GeAsSe (Pnna, No. 52), As vacancy
functional: DD-RSH-CAM
(0/-1) defect level above the top of the valence band: 1.14 eV
(0/-1) defect level below the bottom of the conduction band: 1.42 eV
(-1/-2) defect level above the top of the valence band: 2.29 eV
(-1/-2) defect level below the bottom of the conduction band: 0.27 eV
(-2/-3) defect level above the top of the valence band: 2.42 eV
(-2/-3) defect level below the bottom of the conduction band: 0.14 eV

Ag7CrO12 (F-43m)
functional: r2SCAN
decomposition energy (negative if stable): 72 meV per atom
electronic DOS g(E_F): 0.28 per eV per atom

vasilite (Pd16S7), (110) surface plane, Pd4S3 termination above Pd
functional: r2SCAN
WF: 5.36 eV

PtSe4 (P21/c), at 600 K
functional: r²SCAN+rVV10
median velocity of phonons carrying heat along the best-conducting direction: 1.9 km/s
κ-weighted median phonon lifetime for transport along the most conductive direction: 11 ps

Y2MnZnC (P4/mmm), (110) surface, ending in MnZnC over 2 Y
functional: r2SCAN
WF: 4.40 eV

V-Pt compound V2Pt (Fmmm, No. 69)
functional: r2SCAN
closest Pt–Pt contact distance: 2.66 angstrom
closest V–V contact distance: 2.66 angstrom

Ge3TiO8 (Pmmm, No. 47)
functional: PET-OMAD-S (machine-learned potential)
B_0: 222 GPa

D022 TaAl3 (I4/mmm), Zr substituting for Ta, 1 in 9
functional: HSE06
remark: doubtful: it includes the strain energy of another functional's geometry
energy of substitution: -0.41 eV

barium technetium oxide (Ba7Tc8O24) (Pm-3m, No. 221)
functional: r2SCAN
B_0: 186 GPa

Rb3CdO2(NO3) (C2/c, No. 15)
functional: r2SCAN
magnetic moment: 0.00 Bohr magnetons per atom

Mg2Pd3O8 (C2/m), wavelength: 193
functional: HSE06 with independent particles, at long wavelengths
independent-particle refractive index n(λ → ∞) from the HSE06 band structure: 2.44
static birefringence Δn (HSE06, IPA): 0.190

Au2HfIn (Fm-3m)
functional: r2SCAN
λ: 0.47
percentage of the electron-phonon coupling constant λ from the three lowest branches: 55 %
superconducting transition temperature: 0.36 K
superconducting Tc from anisotropic theory: 0.36 K
superconducting transition temperature from the McMillan formula: 0.41 K
critical temperature T_c estimated with the Allen–Dynes equation: 0.42 K